- rhombohedral perovskite KNbO3: PBE unit-cell volume (hexagonal axes, 15 atoms) 201.1 Å³
- Zr2CuSi [Pnma]: r2SCAN unit-cell volume (Z = 16) 1123 Å³